According to SevenNet-l3i5+D3(BJ) (machine-learned potential), HfSn4S8Se2 (C2/m) has a unit-cell volume (30 atoms) of 689.4 Å³. According to PET-MAD-S 1.6 (machine-learned potential), L21 ScAg2In has a volume of the conventional unit cell of 306.5 Å³ and a number of formula units Z of 4. According to DFT-r2SCAN, Ba6Ag5 (Immm) has a unit cell volume (22 atoms) of 814.0 Å³. At the DFT-HSE06 level, rhombohedral tetracesium lead hexabromide shows a unit cell volume (hexagonal axes) of 2958 Å³ and a number of atoms in the cell of 66. At the DFT-r2SCAN level, Mn5FeAs4 (P-4m2) shows a unit cell volume (Z = 1) of 198.8 Å³ and a volume per atom of 19.88 Å³. According to r2SCAN+rVV10, CaIn2 (P6_3/mmc) has a unit-cell volume (6 atoms) of 159.4 Å³. At the DFT-r2SCAN level, Ag3CuIn4 (Pmm2) shows a volume of the conventional unit cell of 163.0 Å³ and a number of formula units Z of 1. At the DFT-r2SCAN level, Nb2RuH (I4/mcm) shows a unit-cell volume (Z = 4) of 214.2 Å³. At the DFT (LDA) level, In4Ga2As2PSb3 (C2) shows a volume of the unit cell (Z = 2) of 671.5 Å³ and a volume per atom of 27.98 Å³. According to DFT-r2SCAN, RuSi2 (Cmce) has a cell volume of 668.6 Å³, a number of atoms in the cell of 48 and a volume per atom of 13.93 Å³. At the r2SCAN+U level, manganese molybdate (I4_1/a) shows a unit-cell volume (24 atoms) of 275.3 Å³. At the PET-OMat-S+D3(BJ) (machine-learned potential) level, HfSeS (P2/m) shows a unit cell volume (Z = 2) of 138.1 Å³. At the DFT-r2SCAN level, InAlPSb (Cc) shows a volume of the unit cell of 433.6 Å³, a number of formula units Z of 4 and a volume per atom of 27.10 Å³. According to DFT-PBEsol, CaSnS2 (P4/mmm) has a conventional cell volume of 92.62 Å³ and a number of atoms in the cell of 4. According to r2SCAN+rVV10, Y3RuI3 (P2_1/m) has a volume of the unit cell of 441.6 Å³ and a number of atoms in the cell of 14. At the revTPSS level, hcp rhenium (P6_3/mmc) shows a unit cell volume of 29.00 Å³ and a number of atoms in the cell of 2. At the DFT (LDA) level, BaMg2Bi2 (P-3m1) shows a volume of the conventional unit cell (Z = 1) of 162.0 Å³ and a volume per atom of 32.40 Å³. At the DFT-r2SCAN level, CrAs2O7 (P-1) shows a cell volume V of 266.8 Å³ and a number of atoms in the cell of 20. According to r2SCAN+rVV10, Cs3Cu2Br5 (Pnma) has a unit cell volume (40 atoms) of 1383 Å³. According to DFT-r2SCAN, Ru4NiAl5 (P4/mmm) has a unit cell volume of 130.0 Å³ and a number of atoms in the cell of 10. At the r2SCAN+rVV10 level, C12H18CdN2O6 (C2/c) shows a volume of the conventional unit cell (Z = 4) of 1318 Å³ and a volume per atom of 8.450 Å³. At the DFT-PBE level, NaLiNb2O6 (R3) shows a unit-cell volume (hexagonal axes) of 352.8 Å³, a number of formula units Z of 3 and a volume per atom of 11.76 Å³. At the DFT-r2SCAN level, YMnGaO5 (Pbam) shows a unit cell volume of 348.2 Å³ and a number of formula units Z of 4. At the DFT-PBEsol level, HfNb3C3Si (R3m) shows a volume of the conventional unit cell (hexagonal axes, 24 atoms) of 306.4 Å³.